Calculated properties

InGa₂N₃ [Cc] was studied in r2SCAN meta-GGA, where its elastic constant C44 equals 78.9 GPa, its elastic constant C55 equals 74.4 GPa, its elastic constant C66 equals 102 GPa, its elastic constant C15 equals 38.7 GPa, its elastic constant C25 equals -35.6 GPa and its elastic constant C35 equals 0.7 GPa.

CaGe4O9 [C2] was studied in r2SCAN meta-GGA, where its elastic constant C46 equals -15.9 GPa.

Within r2SCAN+rVV10, La₂GeSb [Cmcm] is found to have an elastic constant C44 of 16.4 GPa, an elastic constant C55 of 73.2 GPa and an elastic constant C66 of 24.9 GPa.

Within r2SCAN meta-GGA, BaGaAl₃ [I4mm] is found to have an elastic constant C11 of 103 GPa, an elastic constant C12 of 26.3 GPa, an elastic constant C13 of 32.9 GPa, an elastic constant C33 of 110 GPa, an elastic constant C44 of 43.6 GPa and an elastic constant C66 of 42.9 GPa.

Within r2SCAN+rVV10, LaZnAsSe [R3̄m] is found to have an elastic constant C11 of 89.6 GPa, an elastic constant C12 of 29.6 GPa, an elastic constant C13 of 22.5 GPa, an elastic constant C33 of 35.7 GPa, an elastic constant C44 of 12.1 GPa and an elastic constant C14 of 0.6 GPa.

BaSe2 [C2/c] was studied in r2SCAN+rVV10, where its elastic constant C11 equals 71.5 GPa, its elastic constant C12 equals 23.5 GPa, its elastic constant C13 equals 24.7 GPa, its elastic constant C22 equals 45.1 GPa, its elastic constant C23 equals 29.3 GPa and its elastic constant C33 equals 52.9 GPa.

Within r2SCAN meta-GGA, LuIr3B2 [P6/mmm] is found to have an elastic constant C11 of 479 GPa, an elastic constant C12 of 137 GPa, an elastic constant C13 of 211 GPa, an elastic constant C33 of 364 GPa and an elastic constant C44 of 138 GPa.

Ca₂Cu₃ [Cmce] was studied in r2SCAN meta-GGA, where its elastic constant C44 equals 23.7 GPa, its elastic constant C55 equals 37.8 GPa and its elastic constant C66 equals 22.8 GPa.

YVPt₂Sn₂ [Pmn2₁] was studied in r2SCAN meta-GGA, where its elastic constant C44 equals 54.5 GPa, its elastic constant C55 equals 55.9 GPa and its elastic constant C66 equals 43.1 GPa.

Within r2SCAN meta-GGA, Ag₂CrO₄ (silver(I) chromate) [Fddd] is found to have an elastic constant C44 of 3.0 GPa, an elastic constant C55 of 20.5 GPa and an elastic constant C66 of 6.6 GPa.

Sc₂MgGa [P4/mmm] was studied in r2SCAN meta-GGA, where its elastic constant C11 equals 125 GPa, its elastic constant C12 equals 11.2 GPa, its elastic constant C13 equals 62.3 GPa, its elastic constant C33 equals 75.8 GPa, its elastic constant C44 equals 66.9 GPa and its elastic constant C66 equals 35.9 GPa.

Within r2SCAN meta-GGA, BaLaRh₄ [F4̄3m] is found to have an elastic constant C11 of 164 GPa, an elastic constant C12 of 107 GPa and an elastic constant C44 of 45.1 GPa.

Within r2SCAN meta-GGA, Sc₃Ga [P6₃/mmc] is found to have an elastic constant C11 of 120 GPa, an elastic constant C12 of 46.7 GPa, an elastic constant C13 of 43.1 GPa, an elastic constant C33 of 128 GPa and an elastic constant C44 of 48.9 GPa.

Pd₂CuIn [I4/mmm] was studied in r2SCAN meta-GGA, where its elastic constant C11 equals 199 GPa, its elastic constant C12 equals 126 GPa, its elastic constant C13 equals 137 GPa, its elastic constant C33 equals 191 GPa, its elastic constant C44 equals 74.8 GPa and its elastic constant C66 equals 67.7 GPa.

Within r2SCAN meta-GGA, Mg4HfAu5 [P4/mmm] is found to have an elastic constant C11 of 121 GPa, an elastic constant C12 of 85.4 GPa, an elastic constant C13 of 88.9 GPa, an elastic constant C33 of 125 GPa, an elastic constant C44 of 60.4 GPa and an elastic constant C66 of 55.0 GPa.

Y6CN2S3 [C2/m] was studied in r2SCAN meta-GGA, where its elastic constant C44 equals 95.4 GPa, its elastic constant C55 equals 94.9 GPa, its elastic constant C66 equals 79.2 GPa, its elastic constant C15 equals -16.6 GPa, its elastic constant C25 equals 16.9 GPa and its elastic constant C35 equals 0.5 GPa.

Within r2SCAN meta-GGA, Hf₂ZrNiPd₃As₄ [Pm] is found to have an elastic constant C11 of 181 GPa, an elastic constant C12 of 103 GPa, an elastic constant C13 of 91.5 GPa, an elastic constant C22 of 211 GPa, an elastic constant C23 of 112 GPa and an elastic constant C33 of 242 GPa.

Within r2SCAN+rVV10, C₆H₁₄CuN₄O₁₂ [P1̄] is found to have an elastic constant C24 of -3.5 GPa, an elastic constant C25 of 0.4 GPa, an elastic constant C26 of -11.8 GPa, an elastic constant C34 of -19.7 GPa, an elastic constant C35 of -2.2 GPa and an elastic constant C36 of -8.9 GPa.

C7H7ClCuNO2 [P21/c] was studied in r2SCAN+rVV10, where its elastic constant C44 equals 12.3 GPa, its elastic constant C55 equals 9.3 GPa, its elastic constant C66 equals 5.8 GPa, its elastic constant C15 equals 0.3 GPa, its elastic constant C25 equals -7.1 GPa and its elastic constant C35 equals -2.2 GPa.

TiCuSi [Pnma] was studied in r2SCAN meta-GGA, where its elastic constant C11 equals 263 GPa, its elastic constant C12 equals 127 GPa, its elastic constant C13 equals 75.9 GPa, its elastic constant C22 equals 236 GPa, its elastic constant C23 equals 132 GPa and its elastic constant C33 equals 286 GPa.

Within r2SCAN meta-GGA, ZrTi₂N [Cmmm] is found to have an elastic constant C11 of 301 GPa, an elastic constant C12 of 87.2 GPa, an elastic constant C13 of 68.6 GPa, an elastic constant C22 of 280 GPa, an elastic constant C23 of 54.8 GPa and an elastic constant C33 of 334 GPa.

Hf3Co2Si3 [Cmcm] was studied in r2SCAN meta-GGA, where its elastic constant C11 equals 292 GPa, its elastic constant C12 equals 142 GPa, its elastic constant C13 equals 92.3 GPa, its elastic constant C22 equals 303 GPa, its elastic constant C23 equals 92.1 GPa and its elastic constant C33 equals 351 GPa.

MnSc₂CrO₆ [P2₁/c] was studied in r2SCAN+U, where its elastic constant C46 equals -0.9 GPa.

Within r2SCAN meta-GGA, SrRhZnSi₂ [I4̄m2] is found to have an elastic constant C11 of 164 GPa, an elastic constant C12 of 60.4 GPa, an elastic constant C13 of 70.6 GPa, an elastic constant C33 of 143 GPa, an elastic constant C44 of 67.8 GPa and an elastic constant C66 of 41.2 GPa.